Crystal	Symmetry	Theory	Computed E_gap [eV]
InSiTe2S	C2	DD-RSH-CAM	1.3